{"compound": "CaS (100) (Fm3̄m) with a Sr₂NBr (0001) (R3̄m) overlayer", "method": "r²SCAN+rVV10", "ideal work of separation [J m⁻²]": 0.249, "shortest distance across the interface [Å]": 2.98, "interface dipole [eV]": -0.204}
{"compound": "MgAl₂O₄ (111) (Fd3̄m) with a Li₂O (111) (Fm3̄m) overlayer", "method": "r²SCAN+rVV10", "ideal work of separation [J m⁻²]": 2.90, "shortest distance across the interface [Å]": 1.71, "interface dipole [eV]": 0.472}
{"compound": "TaRuSb (100) (F4̄3m) with a SrTiO₃ (100) (Pm3̄m) overlayer", "method": "r²SCAN+rVV10", "ideal work of separation [J m⁻²]": 1.67, "shortest distance across the interface [Å]": 1.91, "interface dipole [eV]": -0.17}
{"compound": "Sb₂Se₃ (100) (Pnma) with an Ir (100) (Fm3̄m) overlayer", "method": "r²SCAN+rVV10", "remark": "this method failed a lab check: work of separation", "ideal work of separation [J m⁻²]": 2.69}